Calculated properties

| formula | symmetry | system | functional | remark | result |
|---|---|---|---|---|---|
| tetragonal Mn1 Mo3 V4 | P4/mmm, No. 123 | - | r2SCAN | - | product of resistivity and electron mean free path along the least favourable axis 29.1 ×10⁻¹⁶ Ω m² |
| GeSb4S7 | P21/m | Ni on Ge's site, in the growth that favours it most | r2SCAN+rVV10 with HSE06 band edges | further charges may be stable | formation energy at the VBM for charge state +2 0.91 eV; formation energy at the VBM for charge state +1 0.90 eV; formation energy at the VBM for charge state 0 0.91 eV; formation energy at the VBM for charge state -1 1.93 eV; formation energy at the VBM for charge state -2 3.13 eV |
| rhombohedral Eu1 O8 Sr2 V2 | R-3m, No. 166 | - | r2SCAN | - | spontaneous magnetization 0.45 T |
| (10-10) rhombohedral F4 O1 U1 surface | R3m, No. 160 | outermost layer a half layer of F, subsurface 2 O, from the bulk band edges | r2SCAN | - | surface ionization energy 10.3 eV |
| IrAs3 | Im-3 | - | HSE06, corrected for spin-orbit coupling | - | computed direct band gap 0.86 eV |
| hexagonal Ca7 H12 I2 | P-6, No. 174 | - | r2SCAN | - | average Bader volume of Ca 13.6 Å^3; average Bader volume of H 11.6 Å^3; average Bader volume of I 36.5 Å^3 |
| Ca2AlRhO5 | Cmc21 | - | r2SCAN | signs depend on the cell's orientation | frequency-doubling coefficient d32 3.52 pm/V; frequency-doubling coefficient d31 -2.30 pm/V; frequency-doubling coefficient d33 0.29 pm/V |
| (20-1) monoclinic N6 Zn1 surface | C2, No. 5 | outermost layer a half layer of N, subsurface N, from the bulk band edges | HSE06 | - | E_vac − E_CBM 2.3 eV |
| monoclinic Ag2 S2 Se2 Si1 Sr1 | C2, No. 5 | - | r2SCAN | - | single-crystal elastic constant C44 17.3 GPa; single-crystal elastic constant C55 10.1 GPa; single-crystal elastic constant C66 20.2 GPa; single-crystal elastic constant C15 0.2 GPa; single-crystal elastic constant C25 -2.4 GPa; single-crystal elastic constant C35 2.6 GPa |
| tetragonal ordered Ga0.6In0.4Bi | I-4m2, No. 119 | - | PBEsol | - | wavenumber of the lowest-lying optical phonon at the Brillouin zone centre (negative if imaginary) 23.25 cm-1 |
| orthorhombic F2 Fr1 H4 N1 | Pnma, No. 62 | - | HSE06 | - | computed direct band gap 7.34 eV; computed band gap with SOC 7.00 eV; computed spin-orbit-corrected direct band-gap energy 7.08 eV |
| hexagonal C1 Ge1 Ta1 Ti1 | P-6m2, No. 187 | - | r2SCAN | - | average interband ε₂ between 800 and 2500 nm 31 |
| BiAlO4 | Cmmm | (331) surface, ending in O over BiAlO2, from the bulk band edges | r2SCAN | - | surface ionization energy 7.4 eV |
| orthorhombic Cd1 Cs2 Hf1 S4 | Fddd, No. 70 | - | r2SCAN+rVV10 | - | minimum hafnium–sulfur bond distance d_min 2.39 Å; minimum cadmium–sulfur bond distance d_min 2.55 Å; minimum cesium–sulfur bond distance d_min 3.65 Å |
| tetragonal Cu4 Pt1 | I4/m, No. 87 | - | r2SCAN+SOC | - | computed band gap 0.0 eV |
| Ag2SnSSe2 | Cmc21 | +1.12% shear strain between [010] and [100] | r2SCAN | - | computed smallest valence-to-conduction band gap at the same k-point 0.301 eV |
| trigonal C1 Ga1 Hf1 Mo1 | P-3m1, No. 164 | - | r2SCAN | - | computed band gap 0.0 eV |
| Lu2SnCl2 | P-3m1 | sheet, 2 layers | LDA (VWN)+SOC | - | average DOS within approximately ±0.2 eV of the Fermi level 0.241 states/eV per atom |
| VRuB | P-62m | - | r2SCAN | - | vanadium electric field gradient (V_zz) 2.72 ×10²¹ V/m²; (V_xx − V_yy)/V_zz at the V site 0.73; V NQCC (absolute value) 3.42 MHz; highest pure quadrupole resonance frequency of vanadium 0.692 MHz; ruthenium electric field gradient (V_zz) 7.69 ×10²¹ V/m²; (V_xx − V_yy)/V_zz at the Ru site 0.08 |
| monoclinic Am1 Fe1 Na1 O6 W1 | P21, No. 4 | - | r2SCAN+U | - | ΔE_f -2.4 eV/atom |
| AlB2-type YSi2 | - | - | PBEsol+U | - | wavenumber of the lowest-lying optical phonon at the Brillouin zone centre (negative if imaginary) 136.8 cm-1 |
| TiV5 | C2/m | - | HSE06 | doubtful: it relaxed to a cell whose proportions differ from the given one's by over 8%; without LO-TO splitting | highest-frequency Γ mode without LO–TO splitting 275 cm-1 |
| orthorhombic In1 Sc1 Se3 | Cmc21, No. 36 | conduction-band electrons | r2SCAN + spin-orbit coupling | The undoped crystal's own electrons and holes change the coefficient by 10 μV/K or more up to 10¹⁸ per cm³ at 900 K, and the second set's often at heavier doping and lower temperature too. Those values hang on the gap, and on giving electrons and holes the same relaxation time. r2SCAN usually makes a gap too narrow. HSE06 gives these bands a gap of 1.29 eV | Seebeck coefficient S at T = 600 K and doping concentration 1e+18 cm⁻³ -613 μV/K; Seebeck coefficient S at T = 600 K and doping concentration 1e+19 cm⁻³ -416 μV/K; Seebeck coefficient S at T = 600 K and doping concentration 1e+20 cm⁻³ -218 μV/K; Seebeck coefficient S at T = 600 K and doping concentration 1e+21 cm⁻³ -52 μV/K |
| tetragonal ordered In3.75Ga0.25Bi | P4/mmm, No. 123 | - | r2SCAN+rVV10 | - | plasma frequency 6.38 eV; RMS Fermi velocity 9.75 ×10⁵ m/s; product of resistivity and mean free path 12.8 ×10⁻¹⁶ Ω m²; smallest principal plasma frequency 6.37 eV; maximum Drude plasma frequency 6.39 eV; resistivity–mean free path product along the best axis 12.4 ×10⁻¹⁶ Ω m² |